Simulation summary

Calculations on MnO2 (space group C2/m) with r²SCAN (remark: the magnetic order is undecided) yield a total moment μ_tot of 0.60 μB per formula unit.
Calculations on La2NCl (space group R-3m, No. 166) with r2SCAN+rVV10 yield a magnetic moment of 0.00 μB per formula unit.
Calculations on Cr2MnIrN (space group Pmm2, No. 25) with r²SCAN yield a net magnetic moment of 0.00 μB/formula unit.
Calculations on ScTiO (space group P3m1, No. 156) with r²SCAN yield a net magnetic moment of 0.44 μB/formula unit.
Calculations on Mo6Ni16Ge7 (space group Fm-3m) with r²SCAN yield a total moment μ_tot of 0.00 μB per formula unit.
Calculations on RbK3Lu3HfO7N (space group Pmn21) with r²SCAN yield a total magnetic moment per formula unit of 0.00 μB.
With r²SCAN, we obtain for TaSi (space group Immm) a net moment per formula unit of 0.00 μB.
Calculations on NaRuO2F2 (space group P-42_1m, No. 113) with r²SCAN yield a net moment per formula unit of 0.00 μB.
Calculations on Rb2ReI6 (space group Fm-3m) with r2SCAN+SOC (remark: not the ground state) yield a net moment per formula unit of 2.93 μB.
Calculations on LiBa2AgH6 (space group P4/mmm, No. 123) with r²SCAN yield a net magnetic moment of 0.00 μB per formula unit.
With r²SCAN, we obtain for TiCuBe (space group Imma, No. 74) a magnetic moment of 1.4 μB per formula unit.
Calculations on CuB11S12O54 (space group P1, No. 1) with r2SCAN+rVV10 (remark: the magnetic order is undecided) yield a net magnetic moment of 2.00 μB/formula unit.
With r²SCAN, we obtain for α-MnAs a total spin moment per formula unit of 3.65 μB.
With GGA-PBEsol, we obtain for FeMn3Si4 (space group R3) a total magnetization per formula unit of 2.69 μ_B.
Calculations on Mn3Co (space group I4/mmm, No. 139) with r²SCAN yield a magnetic moment of 4.89 μB per formula unit.
Calculations on Hf2Zr3O10 (space group Imm2) with r²SCAN yield a magnetic moment of 0.00 μB per formula unit.